Calculated properties

When a (110) slab of Zn$_{2}$Sn$_{2}$SbP$_{3}$ (C2, monoclinic) is calculated with DFT-r2SCAN (remark: may be polar), the surface formation energy is 0.7 J m-2.

We ran DFT-r2SCAN on the (110) surface of Bi3Pd3O11 (Pn-3) and found that its surface formation energy is 1.3 J m-2.

When a (21-34) slab of Tm$_{3}$CrO$_{6}$ (R-3, rhombohedral) is calculated with DFT-r2SCAN, the surface formation energy is 1.5 J m-2.

When a (100) slab of HfTiAl$_{2}$ (I4/mmm, tetragonal) is calculated with DFT-r2SCAN, the surface formation energy is 1.7 J m-2.